Calculated properties

monoclinic RhLa$_{8}$Sb$_{2}$ (C2/m, #12) by DFT (r2SCAN) -> E_above_hull 81 meV atom⁻¹, E$_{coh}$ 4.50 eV atom⁻¹, DOS at E$_{F}$ 0.75 per eV per atom, Sommerfeld parameter γ from the bare DOS at E$_{F}$ 19.5 mJ/(mol K²), ρ$_{calc}$ 6.43 g/cm³, ΔH$_{f}$ (incl. SOC) -0.683 eV atom⁻¹
tetragonal Ga$_{10}$Os$_{3}$Tm$_{2}$ (P4/mbm, #127) by DFT (r2SCAN) (remark: 4f levels left out) -> E_above_hull 0.0 meV atom⁻¹, DOS at E$_{F}$ 0.18 per eV per atom, Sommerfeld parameter γ from the bare DOS at E$_{F}$ 6.5 mJ/(mol K²), ρ$_{calc}$ 10.87 g/cm³, ΔH$_{f}$ (incl. SOC) -0.487 eV atom⁻¹
orthorhombic IrCu$_{2}$S$_{4}$ (Imma, #74) by DFT (r2SCAN) -> E_above_hull 92 meV atom⁻¹, E$_{coh}$ 4.15 eV atom⁻¹, DOS at E$_{F}$ 0.67 per eV per atom, Sommerfeld parameter γ from the bare DOS at E$_{F}$ 10.99 mJ/(mol K²), ρ$_{calc}$ 6.30 g/cm³, ΔH$_{f}$ (incl. SOC) -0.332 eV atom⁻¹
Co2NiAl4 (R-3m) by DFT (r2SCAN) -> E_above_hull 78 meV atom⁻¹, E$_{coh}$ 4.54 eV atom⁻¹, DOS at E$_{F}$ 0.38 per eV per atom, Sommerfeld parameter γ from the bare DOS at E$_{F}$ 6.23 mJ/(mol K²), ρ$_{calc}$ 5.31 g/cm³
triclinic DyCoSn<sub>2</sub> (P-1, no. 2) by DFT (r2SCAN) -> E_above_hull 92 meV atom⁻¹, DOS at E$_{F}$ 0.29 per eV per atom, Sommerfeld parameter γ from the bare DOS at E$_{F}$ 2.72 mJ/(mol K²), ρ$_{calc}$ 8.69 g/cm³, total magnetization excluding 4f moments 0.00 μB per formula unit, ΔH$_{f}$ (incl. SOC) -0.385 eV atom⁻¹
orthorhombic Al$_{2}$In$_{3}$Sr$_{3}$ (Cmcm, #63) by DFT (r2SCAN) -> E_above_hull 0.0 meV atom⁻¹, E$_{coh}$ 2.96 eV atom⁻¹, DOS at E$_{F}$ 0.28 per eV per atom, Sommerfeld parameter γ from the bare DOS at E$_{F}$ 5.28 mJ/(mol K²), ρ$_{calc}$ 4.66 g/cm³
orthorhombic Bi$_{3}$Rh (Cmcm, #63) by r²SCAN+rVV10 -> E_above_hull 92 meV atom⁻¹, E$_{coh}$ 3.45 eV atom⁻¹, DOS at E$_{F}$ 0.49 per eV per atom, Sommerfeld parameter γ from the bare DOS at E$_{F}$ 4.64 mJ/(mol K²), ρ$_{calc}$ 11.72 g/cm³, ΔH$_{f}$ (incl. SOC) -0.039 eV atom⁻¹ [experiment: Bi3Rh (Pnma): density = 11.34 g/cm³ (powder, 293 K, annealed at 250 C, immersion in CCl4)]
cubic CuSb$_{2}$S$_{4}$ (Fd$\bar{3}$m, #227) by DFT (r2SCAN) -> E_above_hull 78 meV atom⁻¹, E$_{coh}$ 3.20 eV atom⁻¹, DOS at E$_{F}$ 0.31 per eV per atom, Sommerfeld parameter γ from the bare DOS at E$_{F}$ 5.11 mJ/(mol K²), ρ$_{calc}$ 4.64 g/cm³, ΔH$_{f}$ (incl. SOC) -0.220 eV atom⁻¹
orthorhombic SnAu$_{3}$Ca$_{2}$ (Pmm2, #25) by DFT (r2SCAN) -> E_above_hull 29 meV atom⁻¹, E$_{coh}$ 3.70 eV atom⁻¹, DOS at E$_{F}$ 0.38 per eV per atom, Sommerfeld parameter γ from the bare DOS at E$_{F}$ 5.40 mJ/(mol K²), ρ$_{calc}$ 9.39 g/cm³, ΔH$_{f}$ (incl. SOC) -0.758 eV atom⁻¹
monoclinic AgPd$_{4}$Te (P2$_{1}$/m, #11) by DFT (r2SCAN) -> E_above_hull 8 meV atom⁻¹, E$_{coh}$ 3.79 eV atom⁻¹, DOS at E$_{F}$ 0.46 per eV per atom, Sommerfeld parameter γ from the bare DOS at E$_{F}$ 6.54 mJ/(mol K²), ρ$_{calc}$ 10.69 g/cm³, ΔH$_{f}$ (incl. SOC) -0.194 eV atom⁻¹
Rb2LaMg3F12 (R-3m) by DFT (r2SCAN) -> E_above_hull 82 meV atom⁻¹, E$_{coh}$ 4.70 eV atom⁻¹, DOS at E$_{F}$ 0.65 per eV per atom, Sommerfeld parameter γ from the bare DOS at E$_{F}$ 27.5 mJ/(mol K²), ρ$_{calc}$ 3.83 g/cm³
monoclinic RuZnSr$_{2}$O$_{6}$ (C2/m, #12) by DFT (r2SCAN) -> E_above_hull 11 meV atom⁻¹, E$_{coh}$ 4.91 eV atom⁻¹, DOS at E$_{F}$ 0.46 per eV per atom, Sommerfeld parameter γ from the bare DOS at E$_{F}$ 10.9 mJ/(mol K²), ρ$_{calc}$ 5.94 g/cm³